Calculated properties

At the r2SCAN+U level, Na2CuVF7 (space group Pnma, No. 62) shows a valence band edge splitting ΔE_v between spin channels of 1.17 eV and a conduction band edge splitting ΔE_c between spin channels of 2.31 eV.
At the r²SCAN level, Ca3Ce2NpN6 (space group C2/m, No. 12) shows a valence band edge splitting ΔE_v between spin channels of 1.14 eV and a conduction band edge splitting ΔE_c between spin channels of 0.08 eV.
According to r²SCAN, EuAlTeO6 (space group P312) has a valence band edge splitting ΔE_v between spin channels of 0.35 eV and a conduction band edge splitting ΔE_c between spin channels of 3.44 eV.
According to r2SCAN+rVV10, RbGeVTe3 (space group P2_1/m, No. 11) has a valence band edge splitting ΔE_v between spin channels of 0.02 eV and a conduction band edge splitting ΔE_c between spin channels of 0.81 eV.